| formula | space group | theory | reflectance trough wavelength [nm] | R at the reflectance dip [%] |
|---|---|---|---|---|
| CaIrNiP2 | I-4m2 | r²SCAN | 430 | 38 |
| CuHMgPd2 | P4/mmm | r²SCAN | 620 | 61 |
| Ca4Ga3Ge | Pmm2 | r²SCAN | 460 | 40 |
| HfNTiZr2 | P4/mmm | r²SCAN | 480 | 45 |